We ran r2SCAN on As₄Ca₂NbNi₃ (#115) and found that its field gradient Vzz (Ca) is 0.19 ×10²¹ V/m², its field gradient's asymmetry (Ca) is 0.02, its quadrupole coupling size (Ca) is 0.190 MHz, its highest NQR line (Ca) is 0.041 MHz, its field gradient Vzz (Nb) is -1.35 ×10²¹ V/m² and its field gradient's asymmetry (Nb) is 0.00.

When Cs₂O₃Po (#150) is calculated with r2SCAN+rVV10, the field gradient Vzz (Po) is -62.9 ×10²¹ V/m², the field gradient's asymmetry (Po) is 0.00, the field gradient Vzz (O) is 11.4 ×10²¹ V/m², the field gradient's asymmetry (O) is 0.10, the quadrupole coupling size (O) is 7.03 MHz and the highest NQR line (O) is 2.11 MHz.

We ran r2SCAN+rVV10 on CsS₆Sb (#14) and found that its field gradient Vzz (Cs) is -3.08 ×10²¹ V/m², its field gradient's asymmetry (Cs) is 0.46, its quadrupole coupling size (Cs) is 0.255 MHz, its highest NQR line (Cs) is 0.054 MHz, its field gradient Vzz (Sb) is -27.2 ×10²¹ V/m² and its field gradient's asymmetry (Sb) is 0.09.

We ran r2SCAN on Ta4NiGa (P4/mcc) and found that its field gradient Vzz (Ta) is 8.84 ×10²¹ V/m², its field gradient's asymmetry (Ta) is 0.09, its quadrupole coupling size (Ta) is 678 MHz, its highest NQR line (Ta) is 145 MHz, its field gradient Vzz (Ni) is 7.66 ×10²¹ V/m² and its field gradient's asymmetry (Ni) is 0.00.

When Br₆LiPbPu (#163) is calculated with r2SCAN+U, the field gradient Vzz (Li) is -0.009 ×10²¹ V/m², the field gradient's asymmetry (Li) is 0.17, the quadrupole coupling size (Li) is 0.0085 MHz, the highest NQR line (Li) is 0.0043 MHz, the field gradient Vzz (Pb) is -0.60 ×10²¹ V/m² and the field gradient's asymmetry (Pb) is 0.27.

We ran r2SCAN+rVV10 on GeTeTh (#139) and found that its field gradient Vzz (Th) is 5.93 ×10²¹ V/m², its field gradient's asymmetry (Th) is 0.00, its quadrupole coupling size (Th) is 446 MHz, its highest NQR line (Th) is 134 MHz, its field gradient Vzz (Ge) is -21.8 ×10²¹ V/m² and its field gradient's asymmetry (Ge) is 0.74.

When AuInTi₂ (#59) is calculated with r2SCAN, the field gradient Vzz (Ti) is -1.44 ×10²¹ V/m², the field gradient's asymmetry (Ti) is 0.12, the quadrupole coupling size (Ti) is 8.62 MHz, the highest NQR line (Ti) is 1.85 MHz, the field gradient Vzz (In) is 9.71 ×10²¹ V/m² and the field gradient's asymmetry (In) is 0.51.

When FeO₉Sb₂Sr₃ (#12) is calculated with r2SCAN+U, the field gradient Vzz (Fe) is 15.4 ×10²¹ V/m², the field gradient's asymmetry (Fe) is 0.07, the field gradient Vzz (Sb) is 5.02 ×10²¹ V/m², the field gradient's asymmetry (Sb) is 0.38, the quadrupole coupling size (Sb) is 65.9 MHz and the highest NQR line (Sb) is 19.3 MHz.

When AgBSe2 (C2/c) is calculated with r2SCAN+rVV10, the field gradient Vzz (Ag) is -11.0 ×10²¹ V/m², the field gradient's asymmetry (Ag) is 0.10, the field gradient Vzz (B) is -0.117 ×10²¹ V/m², the field gradient's asymmetry (B) is 0.11, the quadrupole coupling size (B) is 0.115 MHz and the highest NQR line (B) is 0.058 MHz.

When Ge₆Ni₄Sr (#121) is calculated with r2SCAN, the field gradient Vzz (Sr) is 6.75 ×10²¹ V/m², the field gradient's asymmetry (Sr) is 0.00, the quadrupole coupling size (Sr) is 49.8 MHz, the highest NQR line (Sr) is 8.29 MHz, the field gradient Vzz (Ni) is -1.53 ×10²¹ V/m² and the field gradient's asymmetry (Ni) is 0.68.

We ran r2SCAN+rVV10 on BaSrZnS3 (Pnma) and found that its field gradient Vzz (Ba) is 3.11 ×10²¹ V/m², its field gradient's asymmetry (Ba) is 0.84, its quadrupole coupling size (Ba) is 17.7 MHz, its highest NQR line (Ba) is 9.84 MHz, its field gradient Vzz (Sr) is 3.72 ×10²¹ V/m² and its field gradient's asymmetry (Sr) is 0.73.

We ran r2SCAN+rVV10 on Cs2Rb3InI6 (C2/m) and found that its field gradient Vzz (Cs) is 0.22 ×10²¹ V/m², its field gradient's asymmetry (Cs) is 0.82, its quadrupole coupling size (Cs) is 0.018 MHz, its highest NQR line (Cs) is 0.004 MHz, its field gradient Vzz (In) is -0.59 ×10²¹ V/m² and its field gradient's asymmetry (In) is 0.22.

We ran r2SCAN+U on CuMn3Cr2(PO4)6 (P1) and found that its field gradient Vzz (Cu) is 27.5 ×10²¹ V/m², its field gradient's asymmetry (Cu) is 0.53, its quadrupole coupling size (Cu) is 147 MHz and its highest NQR line (Cu) is 76.6 MHz.

We ran r2SCAN on Al₂CrFeIr₂Ti₂ (#115) and found that its field gradient Vzz (Ti) is -1.34 ×10²¹ V/m², its field gradient's asymmetry (Ti) is 0.94, its quadrupole coupling size (Ti) is 7.99 MHz, its highest NQR line (Ti) is 1.55 MHz and its field gradient Vzz (Cr) is -1.02 ×10²¹ V/m².

When Ti3PS3 (I4132) is calculated with r2SCAN, the field gradient Vzz (S) is 3.20 ×10²¹ V/m², the field gradient's asymmetry (S) is 0.28, the quadrupole coupling size (S) is 5.37 MHz and the highest NQR line (S) is 2.72 MHz.

We ran r2SCAN on AcBiO₆Sn (#163) and found that its field gradient Vzz (Sn) is 3.43 ×10²¹ V/m², its field gradient's asymmetry (Sn) is 0.00, its field gradient Vzz (O) is -7.97 ×10²¹ V/m², its field gradient's asymmetry (O) is 0.98, its quadrupole coupling size (O) is 4.93 MHz and its highest NQR line (O) is 1.31 MHz.

When La3BiN (P-1) is calculated with r2SCAN+rVV10, the field gradient Vzz (Bi) is -14.3 ×10²¹ V/m², the field gradient's asymmetry (Bi) is 0.49, the quadrupole coupling size (Bi) is 146 MHz and the highest NQR line (Bi) is 23.8 MHz.

When wurtzite MnS is calculated with r2SCAN, the field gradient Vzz (Mn) is 0.074 ×10²¹ V/m², the field gradient's asymmetry (Mn) is 0.84, the quadrupole coupling size (Mn) is 0.591 MHz, the highest NQR line (Mn) is 0.160 MHz, the field gradient Vzz (S) is 0.12 ×10²¹ V/m² and the field gradient's asymmetry (S) is 0.48.

When Pd₆TaTi (#123) is calculated with r2SCAN, the field gradient Vzz (Ti) is -2.04 ×10²¹ V/m², the field gradient's asymmetry (Ti) is 0.00, the quadrupole coupling size (Ti) is 12.2 MHz, the highest NQR line (Ti) is 2.61 MHz, the field gradient Vzz (Ta) is -2.28 ×10²¹ V/m² and the field gradient's asymmetry (Ta) is 0.00.

When Pd7InSn2 (I4/mmm) is calculated with r2SCAN, the field gradient Vzz (In) is -1.93 ×10²¹ V/m², the field gradient's asymmetry (In) is 0.00, the quadrupole coupling size (In) is 36.0 MHz, the highest NQR line (In) is 6.00 MHz, the field gradient Vzz (Sn) is -7.58 ×10²¹ V/m² and the field gradient's asymmetry (Sn) is 0.00.

We ran r2SCAN on YRhAg2 (P4/mmm) and found that its field gradient Vzz (Y) is 1.37 ×10²¹ V/m², its field gradient's asymmetry (Y) is 0.00, its field gradient Vzz (Rh) is -9.27 ×10²¹ V/m², its field gradient's asymmetry (Rh) is 0.00, its field gradient Vzz (Ag) is -5.86 ×10²¹ V/m² and its field gradient's asymmetry (Ag) is 0.64.

We ran r2SCAN on AsClF₆Hg (#5) and found that its field gradient Vzz (As) is 1.60 ×10²¹ V/m², its field gradient's asymmetry (As) is 0.06, its quadrupole coupling size (As) is 12.0 MHz, its highest NQR line (As) is 6.02 MHz, its field gradient Vzz (Cl) is 25.1 ×10²¹ V/m² and its field gradient's asymmetry (Cl) is 0.59.

When Al₅Fe (#140) is calculated with r2SCAN, the field gradient Vzz (Fe) is 4.26 ×10²¹ V/m² and the field gradient's asymmetry (Fe) is 0.00.

When AlNScZr₂ (#123) is calculated with r2SCAN, the field gradient Vzz (Sc) is -7.42 ×10²¹ V/m², the field gradient's asymmetry (Sc) is 0.00, the quadrupole coupling size (Sc) is 39.5 MHz, the highest NQR line (Sc) is 8.46 MHz, the field gradient Vzz (Zr) is -16.9 ×10²¹ V/m² and the field gradient's asymmetry (Zr) is 0.39.